Computed values

According to r²SCAN, BaZn2Ga (R-3m) has an energy above the convex hull of 101 meV/atom, an atomisation energy per atom of 2.23 eV/atom, a total density of states (TDOS) at EF of 0.66 per eV per atom, a Sommerfeld parameter γ from the bare DOS at EF of 6.24 mJ/(mol K²) and a crystallographic density Dx of 5.70 g cm⁻³.

According to r²SCAN, PdMn5S8 (F-43m, no. 216) has an energy above the convex hull of 36 meV/atom, an atomisation energy per atom of 3.98 eV/atom, a total density of states (TDOS) at EF of 0.35 per eV per atom, a Sommerfeld parameter γ from the bare DOS at EF of 11.6 mJ/(mol K²) and a crystallographic density Dx of 4.15 g cm⁻³.